{"compound": "Ga₁₉In₁₇N₃₆:Ca (6 nm thick)", "method": "VASP (HSE06 on PBE+U geometries)", "defect energy level relative to the valence band maximum [eV]": 0.5124, "electron-capture barrier energy [eV]": 0.267, "log10(τ_SRH) [s]": -6.31, "log10 of the internal quantum efficiency (IQE) at 10 A/cm² [%]": 1.85}